* Pd₂P (Fm3̄m, cubic), at the lattice parameters of Cu₂P: DFT (r2SCAN) lowest zone-center optical phonon frequency (negative if imaginary) 214.9 1/cm, electron-phonon coupling constant λ 0.637, electron mean free path (EMFP) at 300 K 7.174 nm
* SrLa₂S₂H₄ (I4/mmm, tetragonal): PBEsol+D3(BJ)+SOC formation energy per atom -1.36 eV per atom
* CuCo₂(PO₄)₂ (P1̄, triclinic), evaluated at temperature T = 300 K: r2SCAN+U frequency below which phonons contribute 50% of κL 64 1/cm, frequency below which phonons contribute 90% of κL 160 1/cm
* KNa₄Pd₃F₁₂ (Im3̄, cubic): hybrid DFT (HSE06) magnitude of the largest Pd magnetic moment within atomic spheres 0.21 Bohr magnetons
* Ba₃Zn₂NpO₉ (P3̄m1, trigonal): DFT (r2SCAN) Drude plasma frequency 1.08 eV, Fermi-surface rms average of vF 2.21 ×10⁵ m/s, λ × ρ0 116 ×10⁻¹⁶ Ω m², minimum plasma energy ħω_p 0.13 eV, Drude plasma energy (maximum over directions) 1.32 eV, ρλ product along the best axis 78.2 ×10⁻¹⁶ Ω m²
* hexagonal Li3Sb (P63/mmc): DFT (r2SCAN) conduction-band density-of-states effective mass 0.48 mₑ, conduction-band effective DOS at 300 K 8.3e+18 cm⁻³, energy offset of the second conduction band from the first 3.56 eV, valence-band hole effective mass 0.76 mₑ, valence-band density-of-states effective mass 1.5 mₑ, 300 K effective density of valence-band states NV 4.4e+19 cm⁻³
* Sr4Pt2Ag (Cm): DFT (r2SCAN) average Bader volume per Sr atom 24.3 Å3, average Bader volume per Pt atom 41.1 Å3, average Bader volume per Ag atom 43.1 Å3
* NaBaNpBr6 (P-31c): hybrid DFT (HSE06) calculated energy gap 3.76 eV
* Tl₂AlF₅ (Cmcm, orthorhombic), In_Tl, 1 out of 8: hybrid DFT (HSE06) lattice constant a 9.301 Å, b 9.267 Å, unit cell dimension c 7.363 Å, ⟨dNN⟩ (dopant site, 10-fold coordination) 3.108 Å, per-atom volume change ΔV/V0 4.021 %
* Y₃ScO₆ (R3̄, rhombohedral), n-type conduction: r2SCAN + spin-orbit coupling maximum S²σ/τ at 300 K 7.6 ×10¹⁰ W/(m K² s), maximum S²σ/τ at 600 K 16 ×10¹⁰ W/(m K² s), maximum S²σ/τ at 900 K 22 ×10¹⁰ W/(m K² s)
* defect chalcopyrite zinc aluminum telluride, Al_Zn: DD-RSH-CAM E(-/+) - E_VBM 2.28 eV, E_CBM - E(-/+) 0.42 eV
* MnFe₃Si₄ (R3, rhombohedral): DFT-PBEsol magnetic moment 0.11 μB per atom